Computed values

We ran r2SCAN on VRhIr (Cmcm) and found that its E_f is -0.4 eV atom⁻¹.
We ran r2SCAN+rVV10 on K2HgTiS4 (I-4) and found that its energy above the ground-state hull is 70 meV atom⁻¹, its atomization energy per atom is 3.67 eV atom⁻¹, its crystal density is 3.48 g cm⁻³ and its E_form (SOC) is -1.194 eV atom⁻¹.
We ran SevenNet-l3i5 (machine-learned potential) on trigonal P₆ReV₃W₂ (P3̄1m) and found that its incompressibility is 185 GPa.
We ran r2SCAN on orthorhombic Co₂IrTi₆ (Immm) and found that its calculated energy band gap is 0.0 eV.
We ran r2SCAN on orthorhombic Cd₂GeP₄ (Pnma) and found that its incompressibility is 62 GPa.
We ran r2SCAN+rVV10 on monolayer MoS2 on Ru(10-11) and found that its work of separation without relaxation is 1.873 J/m^2, its height of the monolayer above the substrate surface is 1.993 Å, its WF of the contact is 5.055 eV and its ΔE_vac on adding the sheet is -0.040 eV.
When tetragonal InTiZr₆ (P4/mmm) is calculated with r2SCAN, the electric field gradient Vzz at Ti is -2.59 ×10²¹ V/m², the titanium electric field gradient (EFG) asymmetry parameter is 0.04, the Ti quadrupolar coupling constant CQ (absolute value) is 15.5 MHz, the Ti NQR frequency ν_NQR (highest line) is 3.32 MHz, the electric field gradient Vzz at In is 4.25 ×10²¹ V/m² and the indium electric field gradient (EFG) asymmetry parameter is 0.04.
We ran r2SCAN on a (1 1 0) slab of tetragonal F₆Li₂Ti (P4₂/mnm) (F-terminated, with 2 F beneath, from the bulk band edges) and found that its surface IP is 10.3 eV.
We ran r2SCAN on orthorhombic AgAu (Pmmn) and found that its Im ε_inter at ħω = 0.5 eV is 11, its Im ε_inter at ħω = 0.75 eV is 33, its Im ε_inter at ħω = 1 eV is 16, its Im ε_inter at ħω = 1.25 eV is 6.8, its Im ε_inter at ħω = 1.5 eV is 4.5 and its Im ε_inter at ħω = 2 eV is 2.8.
When monoclinic Te₃V (P2₁/m) is calculated with r2SCAN+rVV10, the incompressibility is 21 GPa.
When monoclinic Pt₂RhTe₆ (C2/m) is calculated with r2SCAN+rVV10, the Pt-5d N(EF) per eV per Pt atom is 0.092, the Rh-4d N(EF) per eV per Rh atom is 0.23, the Te-5s N(EF) per eV per Te atom is 0.004 and the Te-5p N(EF) per eV per Te atom is 0.44.
We ran HSE06 on a (1 0 0) slab of tetragonal TiW₂ (I4/mmm) (11.0 Å thick film) and found that its calculated energy band gap is 0.0 eV.